Calculated properties

Compound & Space group & Functional & Largest instantaneous local moment along one axis by DMFT [μB] & Paramagnet's largest lasting local moment along one axis by DMFT [μB] \\
\hline
LiCaCrF6 & P-31c & PBEsol+DMFT at 600 K, paramagnetic & 3.02 & 2.93 \\